Simulation summary

- ZnCN₂ (I-4m2): an optimally tuned hybrid (PBE-based) optimally tuned short-range exact-exchange fraction 30.4 %, spread of the WF selected for tuning 1.16 Å²
- ZrCuCsSe₃ (Cmcm): an optimally tuned hybrid (PBE-based) optimally tuned short-range exact-exchange fraction 31.6 %, spread of the WF selected for tuning 2.78 Å²